With r2SCAN+U, we obtain for Li<sub>5</sub>Mn<sub>2</sub>Fe<sub>3</sub>O<sub>10</sub> [C2/c, No. 15] a calculated energy band gap of 1.5 eV.
Calculations on SrCaRh<sub>4</sub>Sn<sub>4</sub> [Cmmm, No. 65] (-1.5% uniaxial strain along [001]) with r²SCAN yield a lowest optical-branch frequency at the BZ center (negative for an imaginary mode) of 52.70 cm-1.
With r²SCAN, we obtain for Ti9O2N4 [P-3c1] a reflectivity (450 nm) of 47 %, a reflectivity (550 nm) of 49 %, a reflectivity (633 nm) of 49 % and a reflectivity (650 nm) of 49 %.
With LDA, we obtain for a Cu substitutional on Si in orthorhombic silicon disulfide (1 in 12) (remark: doubtful: it includes the strain energy of another functional's geometry) an energy of substitution of 3.9 eV.
Calculations on a substitutionally disordered alloy of HfTe<sub>1.519</sub>S<sub>0.481</sub> [P-3m1, No. 164] with r2SCAN+rVV10 yield a formation energy per atom of -1.2 eV/atom.
With HSE06, we obtain for Cu<sub>3</sub>PSe<sub>3</sub>S(0 1 0) [Cm, No. 8] (CuPSeS termination above CuSe, from the bulk band edges) a conduction band minimum below the vacuum level of 5.0 eV.
Calculations on the (100) surface of GaAl3As4 [P-43m] (ending in Ga (out of GaAl) over 2 As, from the bulk band edges) with r²SCAN yield a surface ionisation energy of 5.2 eV.
Calculations on Y<sub>3</sub>PtAl<sub>3</sub> [C2/m, No. 12] with r²SCAN yield a Fermi-level DOS including spin-orbit effects of 0.57 per eV per atom and an E<sub>coh</sub> (SOC) of 4.79 eV/atom.
Calculations on Mg3ZnGa4 [C2/m] with r²SCAN yield a Zn 3d contribution to N(E<sub>F</sub>) in states per eV per Zn atom of 0.015, a Ga 4s contribution to N(E<sub>F</sub>) in states per eV per Ga atom of 0.085 and a Ga 4p contribution to N(E<sub>F</sub>) in states per eV per Ga atom of 0.40.
Calculations on Sr<sub>6</sub>Bi<sub>2</sub>O<sub>11</sub> [P1, No. 1] with r²SCAN yield a refractive index n for polarisation along θ = 89° from z, φ = 161° from x of 1.942, a refractive index n for polarisation along θ = 60° from z, φ = 71° from x of 1.957 and a refractive index n for polarisation along θ = 30° from z, φ = −107° from x of 1.986.
With r2SCAN with HSE06's shift, we obtain for a-Ti<sub>0.38</sub>Nb<sub>0.22</sub>Pb<sub>0.22</sub>La<sub>0.18</sub>O<sub>x</sub> (remark: a learned potential made the glass) a calculated Tauc gap energy E<sub>T</sub> of 3.811 eV and a refractive index at 633 nm of 2.248.
Calculations on BaSc<sub>4</sub>S<sub>6</sub> [Cmcm, No. 63] with r²SCAN yield a reflectivity (450 nm) of 24 %, a reflectivity (550 nm) of 14 %, a reflectivity (633 nm) of 13 % and a reflectivity (650 nm) of 12 %.
Calculations on Mo<sub>2</sub>CrPd<sub>8</sub> [C2/m, No. 12] with r²SCAN yield an elastic stiffness C11 of 302 GPa, an elastic stiffness C12 of 162 GPa, an elastic stiffness C13 of 112 GPa, an elastic stiffness C22 of 256 GPa, an elastic stiffness C23 of 162 GPa and an elastic stiffness C33 of 302 GPa.
Calculations on Zr2FeIr2CoAl2 [P-4m2] with GGA-PBEsol yield a volume per atom of 15 Å^3/atom.
With GGA-PBEsol, we obtain for AgGaSe<sub>2</sub> (AGSe) [Amm2, No. 38] an electronic DOS in a window of about ±0.4 eV centered on the Fermi energy of 0.225 states/eV per atom.
Calculations on VCr<sub>2</sub>Co<sub>6</sub>Al<sub>3</sub> [Immm, No. 71] with GGA-PBEsol yield a formation energy per atom of -0.3 eV/atom.
Calculations on CaMnO2 [P4/mmm] (1 + 1 superlattice) with GGA-PBEsol (remark: not the ground state) yield a highest spin moment of any atom of 4.432 Bohr magnetons.
Calculations on Cs<sub>2</sub>RuBr<sub>6</sub> [I4/mmm, No. 139] with r2SCAN+rVV10 shifted to the HSE06 gap yield a refractive index for 589 nm light polarised normal to the c axis of 2.22 and a n (E ∥ c, λ = 589 nm) of 2.39.
With HSE06 + spin-orbit coupling, we obtain for holes in the valence band of Ca<sub>4</sub>MgS<sub>5</sub> [Immm, No. 71] a thermopower at 600 K for a doping level of 1e+18 cm⁻³ of 634 μV/K, a thermopower at 600 K for a doping level of 1e+19 cm⁻³ of 436 μV/K, a thermopower at 600 K for a doping level of 1e+20 cm⁻³ of 248 μV/K and a thermopower at 600 K for a doping level of 1e+21 cm⁻³ of 97 μV/K.
With HSE06, we obtain for a vacancy–S defect pair (V<sub>P</sub>–S<sub>P</sub>) in zincblende gallium phosphide [F-43m, No. 216] (remark: the host may rearrange around S_P–v_P(0); S_P–v_P can rearrange into a lower defect) a magnetic moment (q = 0) of 0 Bohr magnetons.
With HSE06, we obtain for CoGaAlO<sub>4</sub> [P4<sub>1</sub>22, No. 91] a largest absolute integrated magnetization in any Co atomic sphere of 2.61 Bohr magnetons.
With r²SCAN, we obtain for CoNi3Si8 [Pm-3m] an elastic stiffness C11 of 247 GPa, an elastic stiffness C12 of 142 GPa and an elastic stiffness C44 of 119 GPa.
Calculations on W2Mo2Se5Te3 [P3m1] with r2SCAN+rVV10 yield a directional harmonic mean hole mass ⟨1/m<sub>h</sub>*⟩⁻¹ of 1.156 m_0.
With PET-OMat-S (machine-learned potential), we obtain for YScZnIn [P4<sub>2</sub>/mmc, No. 131] a bulk modulus of 63 GPa.